[r2SCAN] tetragonal LaNiIrGe2 (P4/nmm, No. 129): mean atomic volume = 17.7 A^3/atom
[r2SCAN] ZnBe2Te3 (P63mc): mean atomic volume = 24.6 A^3/atom
[r2SCAN] tetragonal LaFeSb2 (P4/nmm, No. 129) (remark: not the ground state; doubtful): mean atomic volume = 24.3 A^3/atom
[PBEsol] Ga2AlAs3 (P3m1): mean atomic volume = 22.7 A^3/atom